At the r²SCAN level, CaPdAl2 (Pnma) shows an E_form of -0.69 eV per atom. According to r2SCAN+rVV10, AuInS2 (Pccm) has an average volume of gold atoms by Bader partitioning of 27.3 Å³, an average volume of indium atoms by Bader partitioning of 17.3 Å³ and an average volume of sulfur atoms by Bader partitioning of 25.3 Å³. According to r2SCAN+rVV10 with HSE06 band edges, Te vacancy in CuCdAlTe3 (Cm) (site 2a at 0.83 0 0.61, in the growth that favours it most) (remark: further charges may be stable) has a defect formation energy of the +2 charge state for E_F at the valence band edge of 2.52 eV, a defect formation energy of the +1 charge state for E_F at the valence band edge of 3.18 eV, a defect formation energy of the 0 charge state for E_F at the valence band edge of 2.49 eV, a defect formation energy of the -1 charge state for E_F at the valence band edge of 3.56 eV, a defect formation energy of the -2 charge state for E_F at the valence band edge of 4.58 eV and a defect formation energy of the -3 charge state for E_F at the valence band edge of 6.83 eV. According to r2SCAN+rVV10, 1T-Gd2CCl2 (P-3m1) (at 300 K) has a median free path of the heat carriers of 43 nm, a median v_g of heat-carrying phonons of 2.3 km s⁻¹ and a median heat-carrier lifetime of 13 ps.